DFT results

Crystal & Space group & Method & Electron mass (at 3° from a) [m_e] & Electron mass (along b) [m_e] & Electron mass (at 3° from the normal to the ab plane) [m_e] \\
\hline
Y$_{2}$Ag$_{2}$NpS$_{6}$ & C2/m, No. 12 & r²SCAN & 5.0 & 5.2 & 16 \\